{"compound": "P6/mmm NdGa2(10-12) grown on I-42d ZnSnSb2(110)", "method": "r²SCAN+rVV10", "shortest nearest-neighbor distance across the interface [angstrom]": 2.49, "interface dipole [eV]": -1.88}
{"compound": "monoclinic HfO2", "system": "gadolinium substitutional on hafnium", "method": "r²SCAN with HSE06 band edges", "remark": "4f levels left out", "transition level ε(0/-) measured down from the CBM [eV]": 4.95}
{"compound": "BaInGeF", "space_group": "P4/nmm", "method": "r²SCAN+rVV10", "shear elastic modulus [GPa]": 23.9, "Young's modulus [GPa]": 61.5, "negative ratio of transverse to axial strain": 0.29, "mass density [g/cm3]": 6.03, "bulk modulus (K) [GPa]": 46.7, "universal elastic anisotropy index": 0.33}
{"compound": "La4ZnSe2S", "space_group": "P2/m", "method": "r²SCAN+rVV10", "5d-projected local density of states at the Fermi level per eV per lanthanum atom": 0.66, "4f-projected local density of states at the Fermi level per eV per lanthanum atom": 0.10, "3d-projected local density of states at the Fermi level per eV per zinc atom": 0.010, "4p-projected local density of states at the Fermi level per eV per selenium atom": 0.089, "3p-projected local density of states at the Fermi level per eV per sulfur atom": 0.031}